Crystal  Symmetry  Case  Method  Binding energy (positive if they attract) (Si_Hf(+1) + H_i(+1) → Si_Hf–H_i(+2)) [eV]  Binding energy (positive if they attract) (Si_Hf(0) + H_i(+1) → Si_Hf–H_i(+1)) [eV]  Binding energy (positive if they attract) (Si_Hf(0) + H_i(-1) → Si_Hf–H_i(-1)) [eV]
tetragonal HfSiO4  I41/amd  nearest-neighbor Si(Hf)–H(i) pair  DFT-r2SCAN  0.73  1.04  2.55